First-principles data

DFT (PBEsol) predicts that CsRbLi2Zn2S4 (space group C2) has a cell volume of 445.3 Å³, a number of atoms in the cell of 20 and a volume per atom of 22.27 Å³.

r2SCAN meta-GGA predicts that monoclinic Pb6Se2S3 (space group C2, No. 5) has a conventional cell volume of 636.2 Å³, a number of atoms in the cell of 22 and a volume per atom of 28.92 Å³.

DFT-LDA predicts that tetragonal BeCN2 (space group I-4m2, No. 119) has a conventional cell volume (Z = 2) of 72.68 Å³.

r2SCAN+rVV10 predicts that Ga2GeSe2 (space group P3m1) has a unit cell volume (10 atoms) of 242.7 Å³ and a volume per atom of 24.27 Å³.

r2SCAN meta-GGA gives trigonal Li2LaTe2 (space group P-3m1, No. 164) a unit cell volume (5 atoms) of 137.2 Å³ and a volume per atom of 27.43 Å³.

BEEF-vdW predicts that trigonal NiAgIn2 (space group P-3m1, No. 164) has a cell volume of 86.02 Å³ and a number of atoms in the cell of 4.

DFT (PBE) predicts that ZnTe (space group F-43m) has a cell volume V of 234.3 Å³, a number of formula units Z of 4 and a volume per atom of 29.29 Å³.

r2SCAN meta-GGA gives triclinic ordered CuAl0.5Ga0.5S0.5Se1.5 (space group P1, No. 1) a conventional cell volume of 166.8 Å³ and a number of atoms in the cell of 8.